| formula | space group | experiment | functional | result |
|---|---|---|---|---|
| CoSSe | P2_13, cubic | - | DFT (r2SCAN) | plasma frequency 2.32 eV; RMS Fermi velocity 3.20 ×10⁵ m/s; product of resistivity and mean free path 33.7 ×10⁻¹⁶ Ω m²; degree of spin polarization of the current 100 % |
| Y6Cu5 | Immm | - | DFT (r2SCAN) | plasma frequency 3.28 eV; RMS Fermi velocity 3.72 ×10⁵ m/s; product of resistivity and mean free path 18.1 ×10⁻¹⁶ Ω m²; minimum unscreened plasma frequency 2.50 eV; largest intraband plasma frequency 3.69 eV; product of resistivity and electron mean free path along the most favourable axis 14.2 ×10⁻¹⁶ Ω m² |
| Be13U | Fm-3c, cubic | plasma energy 5.9 eV (free-carrier plasma energy, reflectivity) | DFT (r2SCAN) | plasma frequency 2.29 eV; RMS Fermi velocity 3.11 ×10⁵ m/s; product of resistivity and mean free path 31.7 ×10⁻¹⁶ Ω m² |
| AlAu3Y | P2_1/m, monoclinic | - | DFT (r2SCAN) | plasma frequency 4.21 eV; RMS Fermi velocity 6.10 ×10⁵ m/s; product of resistivity and mean free path 18.2 ×10⁻¹⁶ Ω m²; minimum unscreened plasma frequency 3.46 eV; largest intraband plasma frequency 4.65 eV; product of resistivity and electron mean free path along the most favourable axis 14.8 ×10⁻¹⁶ Ω m² |
| AlPt3Sr2Zn4 | P-4m2, tetragonal | - | DFT (r2SCAN) | plasma frequency 4.33 eV; RMS Fermi velocity 6.04 ×10⁵ m/s; product of resistivity and mean free path 16.7 ×10⁻¹⁶ Ω m²; minimum unscreened plasma frequency 3.23 eV; largest intraband plasma frequency 4.79 eV; product of resistivity and electron mean free path along the most favourable axis 13.3 ×10⁻¹⁶ Ω m² |
| PtRhSr | Imma, orthorhombic | - | DFT (r2SCAN) | plasma frequency 4.29 eV; RMS Fermi velocity 5.22 ×10⁵ m/s; product of resistivity and mean free path 15.2 ×10⁻¹⁶ Ω m²; minimum unscreened plasma frequency 4.13 eV; largest intraband plasma frequency 4.51 eV; product of resistivity and electron mean free path along the most favourable axis 14.2 ×10⁻¹⁶ Ω m² |
| C2ScTa2 | C2/c, monoclinic | - | DFT (r2SCAN) | plasma frequency 3.18 eV; RMS Fermi velocity 3.72 ×10⁵ m/s; product of resistivity and mean free path 19.7 ×10⁻¹⁶ Ω m²; minimum unscreened plasma frequency 2.61 eV; largest intraband plasma frequency 4.03 eV; product of resistivity and electron mean free path along the most favourable axis 13.1 ×10⁻¹⁶ Ω m² |
| Co3Rh5 | Cmmm | - | DFT (r2SCAN) | plasma frequency 5.58 eV; RMS Fermi velocity 4.02 ×10⁵ m/s; product of resistivity and mean free path 7.22 ×10⁻¹⁶ Ω m²; minimum unscreened plasma frequency 5.18 eV; largest intraband plasma frequency 5.81 eV; product of resistivity and electron mean free path along the most favourable axis 6.81 ×10⁻¹⁶ Ω m² |
| Pd2In2Sn | Pmmn | - | DFT (r2SCAN) | plasma frequency 5.79 eV; RMS Fermi velocity 9.68 ×10⁵ m/s; product of resistivity and mean free path 14.7 ×10⁻¹⁶ Ω m²; minimum unscreened plasma frequency 4.60 eV; largest intraband plasma frequency 6.32 eV; product of resistivity and electron mean free path along the most favourable axis 12.4 ×10⁻¹⁶ Ω m² |
| Ga3Ni4Sc2Zn | P-4m2, tetragonal | - | DFT (r2SCAN) | plasma frequency 4.37 eV; RMS Fermi velocity 4.87 ×10⁵ m/s; product of resistivity and mean free path 12.9 ×10⁻¹⁶ Ω m²; minimum unscreened plasma frequency 3.11 eV; largest intraband plasma frequency 4.88 eV; product of resistivity and electron mean free path along the most favourable axis 10.4 ×10⁻¹⁶ Ω m² |
| BiGe2La2 | Cmmm, orthorhombic | - | r2SCAN+rVV10 | plasma frequency 3.78 eV; RMS Fermi velocity 6.24 ×10⁵ m/s; product of resistivity and mean free path 23.2 ×10⁻¹⁶ Ω m²; minimum unscreened plasma frequency 2.72 eV; largest intraband plasma frequency 4.21 eV; product of resistivity and electron mean free path along the most favourable axis 16.2 ×10⁻¹⁶ Ω m² |
| AgFr2I6Tl | Fm-3m, cubic | - | r2SCAN+rVV10 | plasma frequency 1.65 eV; RMS Fermi velocity 3.76 ×10⁵ m/s; product of resistivity and mean free path 74.6 ×10⁻¹⁶ Ω m² |
| CuSn6Sr2 | Amm2, orthorhombic | - | DFT (r2SCAN) | plasma frequency 4.53 eV; RMS Fermi velocity 7.95 ×10⁵ m/s; product of resistivity and mean free path 20.8 ×10⁻¹⁶ Ω m²; minimum unscreened plasma frequency 1.51 eV; largest intraband plasma frequency 5.65 eV; product of resistivity and electron mean free path along the most favourable axis 13.4 ×10⁻¹⁶ Ω m² |
| NiPt2Zn | Pmmm, orthorhombic | - | DFT (r2SCAN) | plasma frequency 4.35 eV; RMS Fermi velocity 5.18 ×10⁵ m/s; product of resistivity and mean free path 15.5 ×10⁻¹⁶ Ω m²; minimum unscreened plasma frequency 3.97 eV; largest intraband plasma frequency 4.66 eV; product of resistivity and electron mean free path along the most favourable axis 12.9 ×10⁻¹⁶ Ω m² |
| Cu3InCr8S16 | R3m | - | DFT (r2SCAN) | plasma frequency 0.85 eV; RMS Fermi velocity 1.31 ×10⁵ m/s; product of resistivity and mean free path 95.1 ×10⁻¹⁶ Ω m²; minimum unscreened plasma frequency 0.71 eV; largest intraband plasma frequency 0.92 eV; product of resistivity and electron mean free path along the most favourable axis 83.0 ×10⁻¹⁶ Ω m² |
| As2IrNiSr | I-4m2, tetragonal | - | DFT (r2SCAN) | plasma frequency 4.27 eV; RMS Fermi velocity 4.97 ×10⁵ m/s; product of resistivity and mean free path 14.2 ×10⁻¹⁶ Ω m²; minimum unscreened plasma frequency 4.21 eV; largest intraband plasma frequency 4.30 eV; product of resistivity and electron mean free path along the most favourable axis 13.4 ×10⁻¹⁶ Ω m² |
| As2TeY3 | P-3m1, trigonal | - | r2SCAN+rVV10 | plasma frequency 3.46 eV; RMS Fermi velocity 7.21 ×10⁵ m/s; product of resistivity and mean free path 30.0 ×10⁻¹⁶ Ω m²; minimum unscreened plasma frequency 2.15 eV; largest intraband plasma frequency 3.95 eV; product of resistivity and electron mean free path along the most favourable axis 23.1 ×10⁻¹⁶ Ω m² |
| CoIrO8Sc2 | Cmmm, orthorhombic | - | r2SCAN+U | plasma frequency 1.26 eV; RMS Fermi velocity 1.67 ×10⁵ m/s; product of resistivity and mean free path 56.8 ×10⁻¹⁶ Ω m²; minimum unscreened plasma frequency 1.16 eV; largest intraband plasma frequency 1.39 eV; product of resistivity and electron mean free path along the most favourable axis 46.8 ×10⁻¹⁶ Ω m² |
| La5P2Si2 | Cmce, orthorhombic | - | r2SCAN+rVV10 | plasma frequency 1.83 eV; RMS Fermi velocity 2.01 ×10⁵ m/s; product of resistivity and mean free path 31.6 ×10⁻¹⁶ Ω m²; minimum unscreened plasma frequency 1.66 eV; largest intraband plasma frequency 1.97 eV; product of resistivity and electron mean free path along the most favourable axis 27.6 ×10⁻¹⁶ Ω m² |
| SrMg2Sn2 | P4/nmm | - | DFT (r2SCAN) | plasma frequency 3.36 eV; RMS Fermi velocity 8.50 ×10⁵ m/s; product of resistivity and mean free path 42.7 ×10⁻¹⁶ Ω m²; minimum unscreened plasma frequency 0.54 eV; largest intraband plasma frequency 4.10 eV; product of resistivity and electron mean free path along the most favourable axis 28.9 ×10⁻¹⁶ Ω m² |
| Ca2ScPt3Ge4 | P-4m2 | - | DFT (r2SCAN) | plasma frequency 4.12 eV; RMS Fermi velocity 5.19 ×10⁵ m/s; product of resistivity and mean free path 15.7 ×10⁻¹⁶ Ω m²; minimum unscreened plasma frequency 3.12 eV; largest intraband plasma frequency 4.53 eV; product of resistivity and electron mean free path along the most favourable axis 13.2 ×10⁻¹⁶ Ω m² |
| CaGa4Sr2 | Immm, orthorhombic | - | DFT (r2SCAN) | plasma frequency 2.73 eV; RMS Fermi velocity 3.70 ×10⁵ m/s; product of resistivity and mean free path 26.3 ×10⁻¹⁶ Ω m²; minimum unscreened plasma frequency 1.83 eV; largest intraband plasma frequency 3.24 eV; product of resistivity and electron mean free path along the most favourable axis 21.0 ×10⁻¹⁶ Ω m² |
| HgIrO8P2 | C2/m, monoclinic | - | DFT (r2SCAN) | plasma frequency 1.17 eV; RMS Fermi velocity 1.87 ×10⁵ m/s; product of resistivity and mean free path 71.4 ×10⁻¹⁶ Ω m²; minimum unscreened plasma frequency 0.16 eV; largest intraband plasma frequency 1.74 eV; product of resistivity and electron mean free path along the most favourable axis 33.4 ×10⁻¹⁶ Ω m² |
| Mg6RhIn | R-3m | - | DFT (r2SCAN) | plasma frequency 5.32 eV; RMS Fermi velocity 7.54 ×10⁵ m/s; product of resistivity and mean free path 13.9 ×10⁻¹⁶ Ω m²; minimum unscreened plasma frequency 4.85 eV; largest intraband plasma frequency 5.54 eV; product of resistivity and electron mean free path along the most favourable axis 12.8 ×10⁻¹⁶ Ω m² |
| MoTaW2 | Pmmm, orthorhombic | - | DFT (r2SCAN) | plasma frequency 6.76 eV; RMS Fermi velocity 8.81 ×10⁵ m/s; product of resistivity and mean free path 10.4 ×10⁻¹⁶ Ω m²; minimum unscreened plasma frequency 6.61 eV; largest intraband plasma frequency 6.90 eV; product of resistivity and electron mean free path along the most favourable axis 10.1 ×10⁻¹⁶ Ω m² |
| ScAlSn | Cmcm | - | DFT (r2SCAN) | plasma frequency 4.09 eV; RMS Fermi velocity 6.09 ×10⁵ m/s; product of resistivity and mean free path 18.8 ×10⁻¹⁶ Ω m²; minimum unscreened plasma frequency 3.79 eV; largest intraband plasma frequency 4.38 eV; product of resistivity and electron mean free path along the most favourable axis 15.6 ×10⁻¹⁶ Ω m² |
| Pd7Bi2Te2 | C2/m | - | DFT (r2SCAN) | plasma frequency 3.56 eV; RMS Fermi velocity 5.97 ×10⁵ m/s; product of resistivity and mean free path 24.3 ×10⁻¹⁶ Ω m²; minimum unscreened plasma frequency 3.19 eV; largest intraband plasma frequency 3.93 eV; product of resistivity and electron mean free path along the most favourable axis 21.2 ×10⁻¹⁶ Ω m² |
| In3Pd | Pnma, orthorhombic | - | DFT (r2SCAN) | plasma frequency 5.51 eV; RMS Fermi velocity 9.11 ×10⁵ m/s; product of resistivity and mean free path 15.6 ×10⁻¹⁶ Ω m²; minimum unscreened plasma frequency 4.97 eV; largest intraband plasma frequency 5.85 eV; product of resistivity and electron mean free path along the most favourable axis 14.0 ×10⁻¹⁶ Ω m² |
| cubic Laves phase LaNi2 | - | - | DFT (r2SCAN) | plasma frequency 3.67 eV; RMS Fermi velocity 4.22 ×10⁵ m/s; product of resistivity and mean free path 15.8 ×10⁻¹⁶ Ω m² |
| SbSeSn2 | P4mm, tetragonal | - | r2SCAN+rVV10 | plasma frequency 5.04 eV; RMS Fermi velocity 10.6 ×10⁵ m/s; product of resistivity and mean free path 21.6 ×10⁻¹⁶ Ω m²; minimum unscreened plasma frequency 3.49 eV; largest intraband plasma frequency 5.66 eV; product of resistivity and electron mean free path along the most favourable axis 17.7 ×10⁻¹⁶ Ω m² |
| MnRuV | I4mm, tetragonal | - | DFT (r2SCAN) | plasma frequency 3.17 eV; RMS Fermi velocity 2.24 ×10⁵ m/s; product of resistivity and mean free path 13.1 ×10⁻¹⁶ Ω m²; minimum unscreened plasma frequency 2.30 eV; largest intraband plasma frequency 3.52 eV; product of resistivity and electron mean free path along the most favourable axis 10.4 ×10⁻¹⁶ Ω m² |
| Y2GeSi | Amm2 | - | DFT (r2SCAN) | plasma frequency 3.83 eV; RMS Fermi velocity 5.31 ×10⁵ m/s; product of resistivity and mean free path 18.4 ×10⁻¹⁶ Ω m²; minimum unscreened plasma frequency 1.99 eV; largest intraband plasma frequency 5.63 eV; product of resistivity and electron mean free path along the most favourable axis 8.34 ×10⁻¹⁶ Ω m² |